Computed values

Q: What does r2SCAN+rVV10 give for RbMgInBr6 (space group P-31c)?
A: The E_above_hull is 25 meV/atom, the E_coh is 3.03 eV/atom and the mass per unit volume is 3.77 g cm⁻³.

Q: What does r2SCAN+rVV10 give for Sr2Ta2O7 (space group Cmcm)?
A: The ΔHf is -3.38 eV/atom.

Task: estimate the rMS-RPBEl result for Sc₅As₄S (space group #71) (remark: doubtful: it includes the strain energy of another functional's geometry).
Answer: ΔHf -1.52 eV/atom

Task: estimate the r2SCAN result for InMo₆S₈ Chevrel phase.
Answer: elastic tensor component C15 10.7 GPa

Task: estimate the r2SCAN+rVV10 result for melt-quenched amorphous (Ta₂O₅)₀.₃₇(TiO₂)₀.₄₉₃(SiO₂)₀.₁₃₇ (remark: a learned potential made the glass; this method failed its lab check; its conductivities tend to be low).
Answer: thermal conductivity at 300 K from Allen-Feldman theory 0.776 W/(m·K) and α(300 K) 0.337 mm²/s

Task: estimate the r2SCAN+U result for NiP₂TeO₉ (space group #62).
Answer: largest sphere-integrated spin magnetic moment 1.72 μB, average spin splitting in the highest 1 eV of occupied states 0.007 eV, mean spin-splitting energy over the first 1 eV of the unoccupied bands 0.049 eV and ΔE (lowest non-altermagnetic order minus lowest altermagnetic order) 0.0 meV per magnetic atom

Q: What does r2SCAN give for B2 RuGa (space group #221)?
A: The calculated electronic band gap is 0.00 eV.

Task: estimate the r2SCAN+rVV10 result for P41212 Ti5Si4(001) on P42/m PdS(100) (remark: this method failed a lab check: work of separation).
Answer: work of separation 3.57 J/m²

Task: estimate the r2SCAN+U result for Co(VO)₂(PO₄)₂ (space group #14) (at 600 kelvin).
Answer: median mean free path (MFP) of heat-conducting phonons 10 nm, median velocity of the phonons responsible for heat conduction 3.5 km/s and median heat-carrier lifetime 2.6 ps

Q: What does optB86b-vdW give for BaAu₃Ga (space group #107) (constrained to the BaAu₃Si lattice)?
A: The N(E) within ~0.2 eV of EF is 0.474 states/eV per atom.

Q: What does r2SCAN give for CaYNi₄P₄ (space group #123)?
A: The free-carrier plasma frequency is 4.17 eV, the root-mean-square Fermi velocity is 5.08 ×10⁵ m/s, the ρλ is 14.6 ×10⁻¹⁶ Ω m², the smallest intraband plasma frequency is 4.15 eV, the ωp,max is 4.20 eV and the ρλ product along the best axis is 14.6 ×10⁻¹⁶ Ω m².

Task: estimate the r2SCAN result for the (010) surface of Ag2S (space group Cmcm) (ending in S over Ag).
Answer: γ_surf 0.27 J/m²

Task: estimate the r2SCAN result for MgMn₄Se₂Te₃ (space group #119).
Answer: mass per unit volume 4.388 g cm⁻³, average nearest-neighbor distance ⟨dNN⟩ 2.665 angstrom, lattice parameter a 4.394 angstrom, length of lattice vector c 30.76 angstrom and ⟨dNN⟩ (Mn site, 4-fold coordination) 2.706 angstrom

Q: What does r2SCAN+rVV10 give for Na₄CP₂O₇·2H₂O (space group #81)?
A: The elastic tensor component C11 is 64.9 GPa, the elastic tensor component C12 is 30.5 GPa, the elastic tensor component C13 is 23.6 GPa, the elastic tensor component C33 is 94.5 GPa, the elastic tensor component C44 is 18.8 GPa and the elastic tensor component C66 is 26.5 GPa.

Task: estimate the r2SCAN+rVV10 with HSE06 band edges result for W(110)/polar orthorhombic hafnia-type HfO₂(210).
Answer: electron injection barrier 2.21 eV

Task: estimate the r2SCAN result for Ti₄C₃N (space group #166).
Answer: critical temperature for superconductivity with Coulomb parameter μ* = 0.10 0.00 K and critical temperature for superconductivity with Coulomb parameter μ* = 0.16 0.00 K

Task: estimate the r2SCAN result for LiGaRh4O8 (space group F-43m) (remark: signs depend on the cell's orientation).
Answer: SHG tensor component d14 5.20 pm/V

Q: What does r2SCAN give for PtGaSi (space group #129)?
A: The density of states at the Fermi energy is 0.33 per eV per atom.

Task: estimate the r2SCAN result for Ba₂Rh₃PdSn₄ (space group #115).
Answer: Ba 5p orbital occupancy per atom 6.0, barycentre of the filled part of the Ba 5p band referenced to the Fermi energy -13.34 eV, Rh 4d orbital occupancy per atom 8.6, barycentre of the filled part of the Rh 4d band referenced to the Fermi energy -2.10 eV, Pd 4d orbital occupancy per atom 9.4 and barycentre of the filled part of the Pd 4d band referenced to the Fermi energy -3.24 eV

Task: estimate the r2SCAN result for Ti₁₂CoGa₃ (space group #25).
Answer: Ti 3d orbital occupancy per atom 3.0, barycentre of the filled part of the Ti 3d band referenced to the Fermi energy -1.32 eV, Co 3d orbital occupancy per atom 7.7, barycentre of the filled part of the Co 3d band referenced to the Fermi energy -2.16 eV, Ga 4s orbital occupancy per atom 1.2 and barycentre of the filled part of the Ga 4s band referenced to the Fermi energy -7.01 eV

Q: What does r2SCAN give for RhSbSe (space group #198) (at 600 kelvin)?
A: The phonon frequency below which 50% of the heat is carried is 67 cm^-1 and the phonon frequency below which 90% of the heat is carried is 147 cm^-1.

Task: estimate the r2SCAN+rVV10 result for CuNbO₃(CO₂) (space group #2) (NSP calculation).
Answer: ΔHf -1.81 eV/atom

Task: estimate the r2SCAN result for Ti₃RuSe₆ (space group #148).
Answer: elastic tensor component C15 -3.3 GPa

Q: What does r2SCAN+rVV10 give for Rb₂MnSc₂Se₆ (space group #12)?
A: The mean atomic volume is 27.7 A^3/atom.